Calculated properties

DFT-r2SCAN gives tetragonal TaMo2W3 [P4/mmm] a phonon resistivity ρph perpendicular to c at T = 300 K of 5.468 μΩ cm, a phonon-limited resistivity along the c axis at 300 K of 5.992 μΩ cm, an e-ph coupling constant of 0.245 and an electron MFP at 300 K of 18.98 nm.